{"compound": "Sr-ended SrSnO₃(010)/Pd(001) interface", "method": "r²SCAN+rVV10", "remark": "this method failed a lab check: a work of adhesion's change between two substrates", "separation work [J m⁻²]": 1.14, "min(W_sep, 2γ_metal) [J m⁻²]": 1.14, "angle of contact [degrees]": 117}